HSE06 gives W2Ru4IrPt [P1] a calculated electronic band gap of 0.00 eV. r²SCAN predicts that Ce₂Ir₃Si₅ [No. 72] has a NN Ir–Si separation of 2.37 Å and a NN Ce–Si separation of 2.99 Å. r2SCAN+rVV10 gives CsSmGeSe₄ [No. 19] a second-order elastic constant C44 of 9.9 GPa, a second-order elastic constant C55 of 4.8 GPa and a second-order elastic constant C66 of 12.5 GPa. r²SCAN predicts that CaZrPt₂ [No. 123] has a Zr NQCC (absolute value) of 18.1 MHz and a max. NQR freq. (Zr) of 5.44 MHz. rVV10 gives AuBiOSe [No. 129] a lowest Γ-point phonon frequency excluding acoustic modes (imaginary reported as negative) of -82.31 cm^-1. r2SCAN+U gives Ni₂GaSbO₆ [No. 146] (calculated at 300 K) a 3rd-order/2nd-order force ratio in percent for thermal displacements with classical statistics of 14, a percentage of the inverse lifetime of heat-carrying phonons due to four-phonon collisions of 4 and a percentage of κ_lat carried by phonon coherences of 2. r2SCAN+rVV10 gives Cs₂IrBr₄Cl₂ [No. 139] (calculated at 300 K) a frequency below which phonons contribute 50% of κ_L of 25 cm^-1 and a frequency below which phonons contribute 90% of κ_L of 57 cm^-1. rVV10 predicts that a two-dimensional structure of MnCoTe₂ [No. 115] (layer count 1) has a cleavage energy of 0.56 J/m^2. r²SCAN gives Mg₂ZnO₃ [No. 71] a longest O–neighbour distance in the first coordination sphere of 2.141 Å. PBEsol+DMFT gives TiAu₄ [No. 87] a long-time d-shell moment in the paramagnet (maximum over sites) of 0.341 μB, a maximum instantaneous local moment of a d shell of 1.684 μB and a mass enhancement factor of 1.295. r2SCAN+rVV10 gives GaAl₂Si₂As₃ [No. 160] an E_form of -0.38 eV per atom. r²SCAN predicts that LaRh₆SiAs₃ [No. 187] has a product of resistivity and electron mean free path along the least favourable axis of 17.7 ×10⁻¹⁶ Ω m². r²SCAN gives Y₂AsSe [No. 123] (remark: metallic, and in good metals electrons carry most of the heat) a ratio of bulk to shear moduli (K/G) of 1.54, a compressional wave velocity of 5.26 km/s, a shear sound velocity of 3.11 km/s, a mean sound speed of 3.44 km/s, a Debye temperature of 354 K and a lower limit of lattice thermal conductivity of 0.76 W/m·K. r2SCAN+U predicts that VMoO₅ [No. 8] has a hull distance of 64 meV atom⁻¹ and a mass density of 4.44 g cm⁻³. r²SCAN predicts that CaCu₂Al₅(011) surface [No. 71] (terminated by half a plane of Ca, with Al beneath) has a vacuum work function of 3.51 eV. r²SCAN gives Zr₄Co₃Rh [No. 6] a Zr 4d orbital occupancy per atom of 3.1, a Zr 4d-band center vs. E_F (occupied states) of -2.26 eV, a Co 3d orbital occupancy per atom of 7.9, a Co 3d-band center vs. E_F (occupied states) of -1.79 eV, a Rh 4d orbital occupancy per atom of 8.3 and a Rh 4d-band center vs. E_F (occupied states) of -3.11 eV. r²SCAN predicts that La₂Pt₄AgP₃ [No. 115] has an avg. Im ε_inter for λ from 800 to 2500 nm of 22. r²SCAN gives CaCrO4 [I41/a] (at 300 K) a lattice thermal conductivity of 3.5 W/m·K, an isotopically pure κ_ph of 3.5 W/m·K, a phonon thermal conductivity for a grain size of 100 nm of 3.0 W/m·K, a thermal diffusivity of the lattice of 1.4 mm²/s, a C_V per unit volume of 2.46 MJ/(m³ K) and a heat-capacity-weighted anharmonic phonon linewidth as a percentage of frequency of 2.5. r²SCAN predicts that the (001) surface of TiPt2Zn2 [C2/m] (8.8 Å film) has a DOS within ~0.2 eV of E_F of 0.493 states/eV per atom. r²SCAN gives CaPdF₄(001) surface [No. 140] (terminated by half a plane of Pd, with 2 F beneath, from the bulk band edges) a conduction band minimum below the vacuum level of 5.47 eV. r²SCAN predicts that SnTaNbO₆ [No. 163] has an electric field gradient V_zz at Nb of 1.43 ×10²¹ V/m², an asymmetry parameter of the electric field gradient at Nb of 0.00, a Nb NQCC (absolute value) of 11.1 MHz, a max. NQR freq. (Nb) of 1.85 MHz, an electric field gradient V_zz at O of 2.32 ×10²¹ V/m² and an asymmetry parameter of the electric field gradient at O of 0.14. r2SCAN+rVV10 gives C₂₆H₂₂N₂O₁₀S₂ [No. 2] a S NQCC (absolute value) of 1.89 MHz and a max. NQR freq. (S) of 1.06 MHz. r²SCAN gives BaSb₂B₂O₇ [No. 155] (calculated at 300 K) a 3rd-order/2nd-order force ratio in percent for thermal displacements with classical statistics of 14. HSE06 gives Sr₃Ca₅Mn₇FeO₂₄ [No. 8] a calculated electronic band gap of 0.00 eV. HSEsol gives Ga₆P₃As₂Sb [No. 25] a calculated electronic band gap of 1.42 eV. r²SCAN predicts that HfAs₂O₇ [No. 14] has a r2SCAN band gap before spin-orbit correction of 4.98 eV. SOGGA predicts that Ba₂ScTaO₆ [No. 123] has a static dielectric constant ε_0 of 62.3. MACE-MPA-0 (machine-learned potential) gives TaHf₃C₄ [No. 221] a lowest Γ-point phonon frequency excluding acoustic modes (imaginary reported as negative) of 130.4 cm^-1. r2SCAN+rVV10 gives (H₃O)UO₂(HSeO₃)(SeO₄) [No. 14] an E_form of -1.44 eV per atom. r2SCAN+U predicts that a randomly substituted solid solution of LaVₓSc₁₋ₓO₃ (x = 0.875) [No. 14] has an E_form of -3.34 eV per atom. PBEsol+DMFT predicts that FePd₆Zn₅ [No. 12] has a long-time d-shell moment in the paramagnet (maximum over sites) of 2.766 μB and a maximum instantaneous local moment of a d shell of 2.863 μB. r²SCAN gives SrMg(SO₄)₂ [No. 148] (calculated at 300 K) a lattice contribution to the thermal conductivity parallel to a of 2.4 W/m·K, a phonon thermal conductivity along b of 2.4 W/m·K and a lattice part of the thermal conductivity along c of 1.6 W/m·K.